When B5N3AsP (Amm2, no. 38) is calculated with r2SCAN, the cell volume V is 208.4 Å³, the number of formula units Z is 2 and the volume per atom is 10.42 Å³.
When AuZn (I41/amd) is calculated with LDA, the conventional cell volume (Z = 4) is 119.8 Å³ and the volume per atom is 14.98 Å³.
We ran r2SCAN+rVV10 on Nb2Ir2GaBi (I-42d, no. 122) and found that its unit cell volume is 465.0 Å³ and its number of atoms in the cell is 24.
We ran LDA on Al3InP4 (P-43m, no. 215) and found that its volume of the conventional unit cell is 168.8 Å³ and its number of formula units Z is 1.
We ran r2SCAN+rVV10 on RbScTe2 (P63/mmc) and found that its conventional cell volume is 268.6 Å³ and its number of formula units Z is 2.
When Y3SnC (Pm-3m, no. 221) is calculated with r2SCAN, the volume of the conventional unit cell is 116.7 Å³ and the number of formula units Z is 1.
When HfNb3O8 (I-42m) is calculated with PBE, the conventional cell volume is 262.7 Å³ and the number of formula units Z is 2.
When LuCoSi (P4/nmm, no. 129) is calculated with PET-OMat-S (machine-learned potential), the unit cell volume is 98.92 Å³ and the number of atoms in the cell is 6.
We ran r2SCAN on La5YF18 (Cm, no. 8) and found that its volume of the unit cell (48 atoms) is 639.8 Å³.
We ran r2SCAN-L on CSi7 (C2/m, no. 12) and found that its volume of the unit cell is 299.7 Å³ and its number of formula units Z is 2.
We ran r2SCAN on MgZn3Se4 (I-42m) and found that its volume of the conventional unit cell is 377.6 Å³, its number of formula units Z is 2 and its volume per atom is 23.60 Å³.
When Ca6PdAu5 (Cmmm) is calculated with r2SCAN, the conventional cell volume is 555.2 Å³ and the number of formula units Z is 2.
When CuPt-ordered In2AsSb is calculated with PBE+D2, the conventional cell volume (hexagonal axes, 12 atoms) is 371.5 Å³ and the volume per atom is 30.96 Å³.
We ran PBEsol on Ti2Fe3Pt4 (C2/m, no. 12) and found that its unit cell volume is 248.3 Å³, its number of atoms in the cell is 18 and its volume per atom is 13.80 Å³.
We ran MS-B86bl on ScAg2GaS4 (I-4) and found that its volume of the unit cell (Z = 2) is 373.9 Å³.
We ran LAK on Sr18Zn35Si3P34 (P3m1) and found that its volume of the conventional unit cell is 1917 Å³, its number of atoms in the cell is 90 and its volume per atom is 21.30 Å³.